cubic CaPd₃ in Pm3̄m was studied in r2SCAN meta-GGA, where its reflectance (450 nm) equals 44 %, its reflectance (550 nm) equals 52 %, its reflectance (633 nm) equals 49 % and its reflectance (650 nm) equals 52 %.
Hole carriers in chalcopyrite ZnGeP₂ in I4̄2d was studied in PBEsol on HSE06 bands + spin-orbit coupling (remark: The power factor isn't converged with the carriers' mesh of wavevectors), where its drift mobility at 300 K (a) equals 460 cm²/(V s) and its drift mobility at 300 K (c) equals 590 cm²/(V s).
Holes in tetradymite-type Bi2Te2Se in R-3m was studied in HSE06 + spin-orbit coupling, where its Seebeck coefficient at 900 K (doping 1e+19 per cm³) equals 67 μV/K, its Seebeck coefficient at 900 K (doping 1e+20 per cm³) equals 237 μV/K and its Seebeck coefficient at 900 K (doping 1e+21 per cm³) equals 110 μV/K.
Within r2SCAN meta-GGA, Sr6SSe3Te2 in C2/m (remark: doubtful) is found to have a mean electron mass of 0.38 m_e.
Within r2SCAN+rVV10, orthorhombic Cs₂PbI₃Cl in Immm is found to have an electron density of states mass of 1.1 m_e, an effective density of conduction states at 300 K of 2.9e+19 per cm³, a distance to the next conduction band of 0.32 eV, a hole mass of 0.32 m_e, a hole density of states mass of 0.94 m_e and an effective density of valence states at 300 K of 2.3e+19 per cm³.
Within r2SCAN meta-GGA, RhIr3ZnB3 in Pmmm is found to have an electrons per atom (filled shells, B 2p) of 2.4 and a band centre from the Fermi level (filled shells, B 2p) of -5.28 eV.
Within r2SCAN meta-GGA, diopside-type CaMgGe₂O₆ (at 300 K) is found to have a median free path (heat carriers) of 11 nm, a median speed (heat carriers) of 3.1 km/s and a median lifetime (heat carriers) of 3.9 ps.
Within r2SCAN meta-GGA, triclinic Cu₆OF₁₁ in P1 is found to have an elastic constant (C45) of -0.9 GPa, an elastic constant (C46) of -3.8 GPa and an elastic constant (C56) of -1.3 GPa.
monoclinic PdSiTe₄ in C2/m was studied in r2SCAN+rVV10, where its colour CIELAB (L*) equals 80, its colour CIELAB (a*) equals -2, its colour CIELAB (b*) equals 10 and its colour CIELAB (C*) equals 10.
Within r2SCAN meta-GGA, Na2Li2PdO4 in C2/m is found to have an energy of formation of -1.4 eV/atom.
Sn5Te4Se in I4/mmm was studied in r2SCAN+rVV10, where its states at the Fermi level per eV per atom of its element (Sn 5s) equals 0.003, its states at the Fermi level per eV per atom of its element (Sn 5p) equals 0.026, its states at the Fermi level per eV per atom of its element (Te 5s) equals 0.002, its states at the Fermi level per eV per atom of its element (Te 5p) equals 0.008 and its states at the Fermi level per eV per atom of its element (Se 4p) equals 0.005.
trigonal NiPd₂Zn₃ in P3̄m1 was studied in r2SCAN meta-GGA, where its mean interband ε2 from 800 to 2500 nm equals 20.
Within optB88-vdW, BaSn2F6 in Immm is found to have a mean electron mass of 0.85 m_e.
Within r2SCAN+U+rVV10, monoclinic MnGeO₂ in P2₁ (remark: elastically unstable) is found to have an elastic constant (C44) of 7.9 GPa, an elastic constant (C55) of 20.9 GPa, an elastic constant (C66) of -3.7 GPa, an elastic constant (C15) of -0.2 GPa, an elastic constant (C25) of 0.2 GPa and an elastic constant (C35) of 0.1 GPa.
Within r2SCAN+rVV10 shifted to the HSE06 gap, Rb2PbS2 in P21/c is found to have a refractive index at long wavelengths of 2.14, an electronic permittivity of 4.60, a refractive index at 589 nm of 2.31, a birefringence at long wavelengths of 0.138, a birefringence at 589 nm of 0.167 and an onset of direct absorption at 1 per μm of 2.71 eV.
Within r2SCAN meta-GGA, monoclinic Ca₄PtBi in C2/c is found to have an interband ε2 (0.5 eV) of 47, an interband ε2 (0.75 eV) of 29, an interband ε2 (1 eV) of 19, an interband ε2 (1.25 eV) of 14, an interband ε2 (1.5 eV) of 9.6 and an interband ε2 (2 eV) of 7.2.